Simulation summary

When rhombohedral RhAlF6 (R-3) (uniaxial ε_[1-100] = +3%, ε⊥ = 0) is calculated with GGA-PBEsol, the static dielectric constant is 5.4.